Computed values

crystal & symmetry & functional & remark & result \\
\hline
CoNiPt2 & P4/mmm & DFT (r2SCAN) & - & ρ 15.95 g/cm3; ΔE vs. competing phases 7 meV/atom; cohesive energy Ec 5.32 eV per atom; D(EF) 0.99 per eV per atom \\
melt-quenched amorphous AsS & - & r2SCAN+rVV10 & a learned potential made the glass & mass density 3.37 g/cm3 \\
DyPt2Ge2 & I4/mmm & DFT (r2SCAN) & - & ρ 12.6 g/cm3 \\
Ru₃Ir & Pm3̄m, cubic & DFT (r2SCAN) & - & ρ 15.02 g/cm3; cohesive energy Ec 6.48 eV per atom; D(EF) 0.83 per eV per atom \\
LaFeSb₂ & P4/nmm, tetragonal & DFT (r2SCAN) & not the ground state; doubtful & ρ 7.479 g/cm3; ⟨dNN⟩ 2.861 Å; lattice parameter a 4.362 Å; unit-cell edge length c 10.23 Å; Fe-site bond length averaged over the 4 nearest neighbours 2.525 Å \\
InGaPb₂ & P4/nmm, tetragonal & DFT (r2SCAN) & - & ρ 9.08 g/cm3; cohesive energy Ec 2.66 eV per atom; D(EF) 0.503 per eV per atom \\
K₂LiTa₃O₉ & Cmmm, orthorhombic & DFT (r2SCAN) & - & ρ 6.82 g/cm3; ΔE vs. competing phases 49 meV/atom; cohesive energy Ec 6.37 eV per atom \\
SnGeSe4 & I-4 & r2SCAN+rVV10 & - & ρ 4.84 g/cm3; ΔE vs. competing phases 29 meV/atom; cohesive energy Ec 3.38 eV per atom \\